Computed values

## orthorhombic EuNb8O14 [Pbam]
r²SCAN results
O 2p orbital occupancy per atom: 4.9
centroid of the occupied O 2p PDOS (EF = 0): -5.55 eV

## hexagonal Zr2NiAsP(11-20) surface [P63/mmc], film thickness 3.8 Å
HSE12 results
remark: doubtful: it includes the strain energy of another functional's geometry
surface energy: 1.71 J m⁻²